crystal & space group & system & method & result & measured \\
\hline
Li$_{9}$Zn$_{2}$P$_{2}$F$_{7}$ & Cmcm & - & r²SCAN & density 3.02 g/cm³; energy above competing phases 41 meV/atom; cohesive energy 3.88 eV/atom & - \\
Janus PtSSe & - & freestanding sheet, 3-layer slab & PBE+D3(BJ) & cleavage energy 0.7 J/m² & - \\
Zr2Ni2Sn & P4/mbm & - & GGA-PBE & density 8.00 g/cm³; energy above competing phases 23 meV/atom; cohesive energy 5.60 eV/atom; states at Fermi level 0.54 per eV per atom & - \\
wurtzite BN & - & biaxially strained by -1% in the (10$\bar{1}$0) plane & HSE06@PBE & calculated band gap 6.5 eV & unstrained BN (h-BN, P63/mmc): band gap 6.1 eV \\